Calculated properties

formula, symmetry, case, method, result
Ru4Co5, I4/mmm, -, PBEsol, bulk modulus 294 GPa
Cl3Eu3LiO4Si, Pmna, -, r2SCAN shifted to the HSE06 gap, "optical absorption edge at 1 μm⁻¹ (direct transitions only) 3.22 eV; theoretical optical absorption onset relative to Eg 0.41 eV; optical absorption edge at 10 μm⁻¹ (direct transitions only) 3.68 eV; absorption coefficient at 589 nm from direct transitions 0.00 per μm; ideal solar cell efficiency η (thickness L = 0.5 μm, direct absorption) 2.9 %"
O5OsRbSr2, Immm, -, r2SCAN, antiferromagnetic ordering temperature 90 K; T_MFA 599 K; paramagnetic Curie temperature θp -547 K; magnon bandwidth W 123 meV; largest spin-wave velocity 72 km s⁻¹
Cu2LaNi3, P6/mmm, +1.2% biaxial strain in the (0001) plane, PET-OMat-S (machine-learned potential), lowest zone-centre optic mode frequency (negative when imaginary) 51.63 1/cm
CdSe, P63mc, hole-type charge carriers, HSE06 + spin-orbit coupling, maximum power factor divided by relaxation time at room temperature 5.9 ×10¹⁰ W/(m K² s); maximum power factor divided by relaxation time at 600 K 13 ×10¹⁰ W/(m K² s)
Ba6RhSb2, P-62m, -, r2SCAN+rVV10, average volume per atom 38 Å³ per atom
La3BiN, P63/mmc, -, r2SCAN+rVV10, real part of the dielectric constant at a wavelength of 633 nm 2.5; ε″(633 nm) 6.9
Ga3Pt12Ti, P4/mmm, -, r2SCAN, partial DOS of Ti 3d states at EF per eV and Ti atom 0.28; partial DOS of Pt 5d states at EF per eV and Pt atom 0.71; partial DOS of Ga 4s states at EF per eV and Ga atom 0.050; partial DOS of Ga 4p states at EF per eV and Ga atom 0.071
GeSe4Y5, Immm, -, r2SCAN, average volume per atom 24 Å³ per atom
Ce4AmO9, Imm2, -, r2SCAN+U, μ_0M_s 0.40 T; DOS spin polarization at EF 100 %
NiPt2W3, P4/mmm, -, LDA, lowest zone-centre optic mode frequency (negative when imaginary) 80.68 1/cm
(010) AgNiY surface, Cmcm, no spin, r2SCAN, electron work function 3.9 eV